First-principles data

Q: What does non-SCC DFTB (tight binding) give for α-quartz SiO2 [P3221]?
A: The cell volume (9 atoms) is 110.7 Å³.

Q: What does PBEsol give for SrAs [Immm]?
A: The cell volume is 253.4 Å³ and the number of atoms in the cell is 8.

Q: What does HSE06 give for Sn4Se3Te [R-3m]?
A: The cell volume (hexagonal axes, 24 atoms) is 680.8 Å³.

Task: estimate the PET-OMat-S (machine-learned potential) result for HfNbN2 [P4/mmm].
Answer: cell volume (4 atoms) 45.37 Å³